Calculated properties

Q: What does r2SCAN+rVV10 give for NH4Mo6S12·3NH3 (space group Pc)?
A: The D_calc is 3.42 g/cm³, the E_hull (compound itself excluded from the hull) is 6 meV atom⁻¹, the cohesive energy (E_coh) is 4.17 eV atom⁻¹ and the total DOS at the Fermi energy is 0.15 per eV per atom.

Q: What does HSE06 give for CuAu2In4 (space group R-3m)?
A: The lowest zone-center optical phonon frequency (negative if imaginary) is 47.90 1/cm.

Q: What does r2SCAN+rVV10 give for hexagonal boron nitride (0001) covered by titanium nitride (100) (remark: this method failed a lab check: work of separation)?
A: The work of separation is 0.470 J/m2.

Task: estimate the PBEsol result for FeNiPt2 (space group P4/mmm).
Answer: electronic mean free path λ at room temperature weighted by contribution to the current 37 nm and current polarization (j_maj − j_min)/(j_maj + j_min) 84 %

Q: What does r2SCAN give for HfTi2V (space group P4/mmm)?
A: The bulk elastic modulus is 112 GPa.

Q: What does HSE06 give for Cs2GeCl6 (space group Fm-3m)?
A: The ε_∞ is 2.84, the optical index n is 1.69, the birefringence is 0.000, the sub-bandgap reflectance is 0.065 and the electronic contribution to the polarizability is 23.7 Å³ per formula unit.
Experimentally, it has a refractive index of 1.68 (I1_1, at 589 nm).

Q: What does HSE06 give for Ba4YBiO8 (space group Cmmm) (with the lattice vectors of Ba4YSbO8)?
A: The theoretical direct gap E_g,dir is 3.729 eV.

Task: estimate the r2SCAN+U result for NaSmCoWO6 (space group P2_1).
Answer: elastic constant C11 226 GPa, elastic constant C12 104 GPa, elastic constant C13 103 GPa, elastic constant C22 220 GPa, elastic constant C23 103 GPa and elastic constant C33 222 GPa